DFT results

compound  space group  theory  remark  result
CuSeF  C2/m  r2SCAN+D3(BJ)  -  unit-cell volume 194.8 Å³; number of atoms in the cell 12; volume per atom 16.23 Å³
ZrTa5Nb4  P4/mmm  PET-MAD-S 1.6 (machine-learned potential)  -  unit-cell volume 186.7 Å³; number of atoms in the cell 10; volume per atom 18.67 Å³
GaIn$_3$N$_4$  P6$_3$mc  PBE  -  unit-cell volume 238.5 Å³; number of formula units Z 2
L11 CoPt  R-3m  MEAM (force field)  -  unit-cell volume (hexagonal axes) 81.72 Å³; number of atoms in the cell 6
MoTaC  P2$_1$/c  r2SCAN  -  unit-cell volume (12 atoms) 156.8 Å³
Sn$_6$InCd$_6$Ag$_{14}$GdTe$_{14}$Se$_{14}$  P1  r2SCAN+rVV10  -  unit-cell volume 1692 Å³; number of formula units Z 1
Ag2GeTe3  Cmc21  CHGNet 0.3.0 (machine-learned potential)  doubtful: it relaxed to a cell whose proportions differ from the given one's by over 8%  unit-cell volume (Z = 4) 750.1 Å³
Al$_7$Cd$_2$Y$_3$  R$\bar{3}$m  vdW-DF2  -  unit-cell volume (hexagonal axes, 36 atoms) 769.5 Å³
NaGaTe2  I-42d  SCAN  -  unit-cell volume 537.0 Å³; number of atoms in the cell 16; volume per atom 33.56 Å³
Mg$_2$Rb$_2$PAs  P4mm  mBEEF  -  unit-cell volume (6 atoms) 167.3 Å³; volume per atom 27.89 Å³
Al$_3$YLa$_2$O$_9$  Cmmm  SevenNet-l3i5 (machine-learned potential)  -  unit-cell volume 324.5 Å³; number of atoms in the cell 30
TiNbCo4Al2  P4/mmm  MACE-MPA-0 (machine-learned potential)  -  unit-cell volume (8 atoms) 101.7 Å³; volume per atom 12.71 Å³
YAlO$_3$  P3m1  SevenNet-0 (machine-learned potential)  -  unit-cell volume (5 atoms) 64.23 Å³
ZnCoSr$_2$O$_2$S$_2$  P3m1  HSE06  -  unit-cell volume (Z = 1) 153.8 Å³; volume per atom 19.23 Å³
ReY$_2$O$_5$  I4/m  r2SCAN  -  unit-cell volume 418.9 Å³; number of formula units Z 4
SnIn  P4/mmm  r2SCAN+rVV10  -  unit-cell volume (2 atoms) 52.42 Å³
IrPdBiO$_6$  P4$_2$nm  r2SCAN  -  unit-cell volume (18 atoms) 218.5 Å³
Rb2HfI6  R-3  PET-OMat-S+D3(BJ) (machine-learned potential)  -  unit-cell volume (hexagonal axes) 1130 Å³; number of formula units Z 3
Zr2GeSiO8  I-4  SevenNet-0 (machine-learned potential)  -  unit-cell volume 251.9 Å³; number of atoms in the cell 24; volume per atom 10.49 Å³
rock salt GeSe  Fm$\bar{3}$m  rev-vdW-DF2  -  unit-cell volume 179.3 Å³; number of atoms in the cell 8
otavite (CdCO$_3$)  -  HSE06  -  unit-cell volume (hexagonal axes) 348.6 Å³; number of atoms in the cell 30; volume per atom 11.62 Å³
In$_2$GaFe$_3$  P4/mmm  LDA  doubtful: it relaxed to a cell whose proportions differ from the given one's by over 8%  unit-cell volume 80.87 Å³; number of formula units Z 1; volume per atom 13.48 Å³
SnIn$_2$Rh$_2$  P4/mbm  r2SCAN  -  unit-cell volume (10 atoms) 186.7 Å³
Cs2NaYCl6  Fm-3m  HSE06  -  unit-cell volume 1276 Å³; number of atoms in the cell 40
Ga$_2$Rh$_2$Ba  I4/mmm  r2SCAN  -  unit-cell volume 207.4 Å³; number of formula units Z 2
VTi$_3$N$_2$  Imma  SevenNet-l3i5 (machine-learned potential)  -  unit-cell volume (Z = 4) 287.5 Å³
In$_3$Fr$_2$  I4/mmm  r2SCAN  -  unit-cell volume (20 atoms) 845.2 Å³
VNaO$_2$F$_2$  P2$_1$  r2SCAN  -  unit-cell volume (12 atoms) 151.8 Å³
Ni$_3$Pt$_2$Co$_3$  P$\bar{4}$m2  CHGNet 0.3.0 (machine-learned potential)  -  unit-cell volume (8 atoms) 97.18 Å³
FeSrGe  P4/nmm  r2SCAN  -  unit-cell volume (Z = 2) 136.4 Å³; volume per atom 22.73 Å³
NaO  P6$_3$/mmc  PET-OMAD-S (machine-learned potential)  -  unit-cell volume 99.63 Å³; number of atoms in the cell 8
zinc blende PbTe  -  PBEsol  -  unit-cell volume 374.2 Å³; number of formula units Z 4